Q: What does DFT-HSE06 give for V3N2 in No. 167?
A: The lowest optical phonon at the zone centre (negative if imaginary) is 203.9 cm⁻¹.

Q: What does DFT-r2SCAN give for Pd3Au4Zn2 in C2/m?
A: The volume is 16 Å³/atom.

Q: What does rVV10 give for U2Pt2Sn in No. 127?
A: The volume is 23 Å³/atom.

Q: What does r2SCAN+rVV10 give for LiPaBr6 in No. 5?
A: The energy above hull is 0.0 meV/atom, the cohesive energy is 3.80 eV/atom, the density is 4.74 g/cm³ and the formation energy with spin-orbit coupling is -1.634 eV/atom.

Q: What does DFT-r2SCAN give for ordered Hf0.5Ti0.5N in No. 123?
A: The compliances at 0 K (S11 + S12) is 1.54 1/TPa, the compliances at 0 K (S13) is -0.32 1/TPa and the compliances at 0 K (S33) is 1.84 1/TPa.

Q: What does r2SCAN+rVV10 give for the tetragonal Ta5Si3(110)/tetragonal Ti2N(110) interface?
A: The work of separation is 4.47 J/m², the shortest distance across is 2.35 Å and the contact potential is 0.60 eV.

Q: What does r2SCAN + SOC give for ScMn2Pt9 in No. 123?
A: The spin magnetisation is 0.58 T.

Task: estimate the DFT-r2SCAN result for K3TbDy2O6 in No. 12.
Answer: electrons per atom (filled shells, O 2p) 5.0 and band centre from the valence band top (filled shells, O 2p) -1.06 eV